First-principles data

- W2Ru7Co (space group No. 156), under +4.5% shear between [1-100] and [0001]: BEEF-vdW D(E) averaged from about 0.2 eV below to about 0.2 eV above E_F 0.923 states/eV per atom, spin polarization near E_F -3.10 %, highest spin magnetic moment among all atomic sites 0.631 Bohr magnetons
- TaRh2B4 (space group No. 71): PBEsol D(E) averaged from about 0.2 eV below to about 0.2 eV above E_F 0.213 states/eV per atom, Voigt–Reuss–Hill shear modulus 171.2 GPa, isotropic Young's modulus in the Voigt–Reuss–Hill (VRH) scheme 436.2 GPa, Poisson's ratio from the Hill-averaged bulk and shear moduli 0.274, polycrystalline longitudinal sound velocity 7.098 km/s, transverse sound velocity v_t of the polycrystalline aggregate 3.963 km/s
- Hf3Ti3GeSi2 (space group P-62m), (10-10) surface, 12.1 Å film: r2SCAN D(E) averaged from about 0.2 eV below to about 0.2 eV above E_F 0.815 states/eV per atom
- Y2RhCdAl4 (space group No. 38): MS2 D(E) averaged from about 0.2 eV below to about 0.2 eV above E_F 0.343 states/eV per atom
- Ta2W3CN4 (space group No. 187): r2SCAN D(E) averaged from about 0.2 eV below to about 0.2 eV above E_F 0.362 states/eV per atom
- NbTe2 (space group P63/mmc), sheet, 2 layers: LDA D(E) averaged from about 0.2 eV below to about 0.2 eV above E_F 0.831 states/eV per atom
- Sr2Pd2Bi3, slab cut parallel to the (100) plane, approximately 11 Å thick, indexed in the unit cell of the ordered structure: PBEsol D(E) averaged from about 0.2 eV below to about 0.2 eV above E_F 0.319 states/eV per atom
- WC-type TaC (space group P-6m2): PBEsol+SOC D(E) averaged from about 0.2 eV below to about 0.2 eV above E_F 0.786 states/eV per atom
- Cd3BeN2O (space group No. 123): r2SCAN D(E) averaged from about 0.2 eV below to about 0.2 eV above E_F 0.078 states/eV per atom
- MnFe2ZnN (space group P4/mmm), +1% biaxial strain in the (110) plane: LDA D(E) averaged from about 0.2 eV below to about 0.2 eV above E_F 1.019 states/eV per atom, spin polarization near E_F -19.93 %, highest spin magnetic moment among all atomic sites 2.450 Bohr magnetons
- TaZn7 (space group No. 225), +3% strain applied along the [111] axis: OFR2 D(E) averaged from about 0.2 eV below to about 0.2 eV above E_F 0.280 states/eV per atom, axial stress under uniaxial loading (tensile positive) 4.266 GPa
- NbCoPdSi2 (space group No. 119): r2SCAN+rVV10 D(E) averaged from about 0.2 eV below to about 0.2 eV above E_F 0.446 states/eV per atom, spin polarization near E_F -10.46 %, highest spin magnetic moment among all atomic sites 1.006 Bohr magnetons
- FeCuAl (space group No. 129): HSE06 D(E) averaged from about 0.2 eV below to about 0.2 eV above E_F 0.255 states/eV per atom, spin polarization near E_F -18.08 %, highest spin magnetic moment among all atomic sites 2.946 Bohr magnetons
- rock-salt InP (space group Fm-3m), +2.4% uniaxial strain along [110], other dimensions held: PBEsol D(E) averaged from about 0.2 eV below to about 0.2 eV above E_F 0.542 states/eV per atom, avg. Fermi velocity v_F 7.354 10⁵ m/s, strain energy per atom 4.470 meV per atom, axial stress under uniaxial loading (tensile positive) 2.921 GPa
- HfFeBC (space group No. 129), +4.5% biaxial strain in (001), no Poisson relaxation: r2SCAN (remark: not the ground state) D(E) averaged from about 0.2 eV below to about 0.2 eV above E_F 0.490 states/eV per atom, spin polarization near E_F -18.90 %, highest spin magnetic moment among all atomic sites 2.160 Bohr magnetons
- Au2AgIn (space group No. 123): r2SCAN (remark: doubtful: it relaxed to a cell whose proportions differ from the given one's by over 8%) D(E) averaged from about 0.2 eV below to about 0.2 eV above E_F 0.257 states/eV per atom, avg. Fermi velocity v_F 12.58 10⁵ m/s, direction-averaged ω_p 8.132 eV, direction-averaged ρλ 10.03 10⁻¹⁶ Ω m²
- Ba3Ge2Si2 (space group No. 71), 6 GPa: PBEsol D(E) averaged from about 0.2 eV below to about 0.2 eV above E_F 0.538 states/eV per atom
- LaYMgAl (space group No. 99): PBEsol D(E) averaged from about 0.2 eV below to about 0.2 eV above E_F 0.872 states/eV per atom, avg. Fermi velocity v_F 2.188 10⁵ m/s
- Ba2PtHgN (space group No. 123): PBEsol D(E) averaged from about 0.2 eV below to about 0.2 eV above E_F 0.669 states/eV per atom
- NpCo2Si2 (space group I4/mmm): r2SCAN (remark: not the ground state) D(E) averaged from about 0.2 eV below to about 0.2 eV above E_F 0.755 states/eV per atom, spin polarization near E_F 40.66 %, highest spin magnetic moment among all atomic sites 3.334 Bohr magnetons
- Mn6FeCo5 (space group Immm), (001) surface, 11.9 Å film: r2SCAN D(E) averaged from about 0.2 eV below to about 0.2 eV above E_F 0.788 states/eV per atom, spin polarization near E_F 17.38 %, highest spin magnetic moment among all atomic sites 3.738 Bohr magnetons
- Hf3SnC4 (space group No. 6): TM D(E) averaged from about 0.2 eV below to about 0.2 eV above E_F 0.388 states/eV per atom
- SnTe3 (space group No. 63): rVV10 (remark: doubtful: it relaxed to a cell whose proportions differ from the given one's by over 8%) D(E) averaged from about 0.2 eV below to about 0.2 eV above E_F 0.522 states/eV per atom, relative total energy (P4/nmm phase taken as zero) 21.51 meV per atom
- Hf2CoNiSi4 (space group No. 6), in the unit cell of Ti2CoNiSi4: optPBE-vdW D(E) averaged from about 0.2 eV below to about 0.2 eV above E_F 0.308 states/eV per atom